Computed values

Formula & Symmetry & Theory & Result \\
\hline
Pt$_{3}$CaO$_{6}$ & Cmmm, #65 & r2SCAN & unit cell volume (20 atoms) 237.6 Å³ \\
HgZn3S3Se & R3m & LDA & conventional cell volume (hexagonal axes) 507.1 Å³; number of atoms in the cell 24 \\
FeIn2F4 & I4/mmm & r²SCAN+U & conventional cell volume 240.4 Å³; number of atoms in the cell 14; volume per atom 17.17 Å³ \\
ScGe$_{3}$N$_{5}$ & Pbca, #61 & r2SCAN & unit cell volume 905.0 Å³; number of atoms in the cell 72 \\
InCu$_{2}$AlO$_{4}$ & P-3m1, #164 & PBE+D3(BJ) & conventional cell volume (8 atoms) 96.14 Å³ \\
La$_{2}$AsSb & R-3m, #166 & rev-vdW-DF2 & cell volume (hexagonal axes) 386.4 Å³; number of formula units Z 3 \\
Cu$_{2}$NaN & P4/mmm, #123 & PBEsol & unit-cell volume 66.90 Å³; number of atoms in the cell 4 \\
Ni$_{4}$PdSr & P-6m2, #187 & r2SCAN & unit cell volume 91.12 Å³; number of formula units Z 1 \\
CuGa5O8 & F-43m & HSE06 & volume of the unit cell 576.8 Å³; number of formula units Z 4; volume per atom 10.30 Å³ \\
W$_{2}$S & C2/m, #12 & PBEsol & cell volume V 394.0 Å³; number of atoms in the cell 24 \\
zirconium(IV) sulfide (ZrS$_{2}$) & Pbcn, #60 & PBEsol & volume of the unit cell (36 atoms) 786.1 Å³ \\
Cr3Si-type AlMo$_{3}$ & - & EAM (force field) & volume of the conventional unit cell 131.8 Å³; number of atoms in the cell 8 \\
OsLa$_{2}$LiO$_{6}$ & C2/m, #12 & HSE06 & unit cell volume (Z = 2) 245.0 Å³; volume per atom 12.25 Å³ \\
Al$_{9}$Ta$_{2}$Ti & C2/m, #12 & PBEsol & cell volume (Z = 2) 375.1 Å³ \\
AlMoHf & Pnma, #62 & r2SCAN & unit cell volume (12 atoms) 211.8 Å³; volume per atom 17.65 Å³ \\
Ca3Ag2Au4 & C2/m & r2SCAN & unit cell volume (Z = 2) 409.0 Å³ \\
Au$_{2}$Ir$_{3}$Mn$_{2}$ & I4/mmm, #139 & r2SCAN & cell volume V (Z = 2) 211.3 Å³ \\
Al$_{2}$GaIn$_{3}$Sb$_{6}$ & Cm, #8 & PBEsol & volume of the unit cell 762.7 Å³; number of formula units Z 2 \\
CsCuSe & P21/m & LDA & conventional cell volume (Z = 2) 201.6 Å³ \\
Ga$_{4}$Zn$_{3}$ScLa$_{2}$ & P-4m2, #115 & r2SCAN & cell volume V 206.7 Å³; number of atoms in the cell 10 \\
cubic antiperovskite Sr$_{3}$SiO & - & r2SCAN & unit cell volume 128.2 Å³; number of formula units Z 1 \\
Pb4C3Ge & P3m1 & r2SCAN & volume of the unit cell (Z = 1) 173.0 Å³ \\
triclinic Cu2CdTiSeS3 & #1 & r2SCAN & unit cell volume 167.0 Å³; number of atoms in the cell 8 \\
L21 InMnCu$_{2}$ & - & r2SCAN & cell volume 235.0 Å³; number of atoms in the cell 16; volume per atom 14.69 Å³ \\